CrTiO₄ in Cmmm, #65, double counting: following, bands: r2scan, kelvin: 600
functional: r²SCAN+DMFT at 600 K, paramagnetic
gap of the paramagnet by DMFT: 0.0 eV
paramagnet's largest lasting local moment along one axis by DMFT: 1.96 μB
largest instantaneous local moment along one axis by DMFT: 2.33 μB